First-principles data

[r2SCAN with HSE06's shift] non-crystalline Al0.14Ta0.09Te0.77O1.975 (remark: a learned potential made the glass): theoretical E_Tauc = 3.495 eV, refractive index at 633 nm = 2.084
[r2SCAN with HSE06's shift] non-crystalline Sb0.29Te0.71 (remark: a learned potential made the glass; this method failed a lab check: Tauc gap, between like materials): theoretical E_Tauc = 0.621 eV
[r2SCAN with HSE06's shift] non-crystalline SiZrOxNy (Si:Zr = 93:7, O:N = 7:93) (remark: a learned potential made the glass): theoretical E_Tauc = 3.58 eV, refractive index at 633 nm = 2.091
[r2SCAN with HSE06's shift] non-crystalline BSiOxNy (B:Si = 50:50, O:N = 90:10) (remark: a learned potential made the glass): theoretical E_Tauc = 6.34 eV, refractive index at 633 nm = 1.515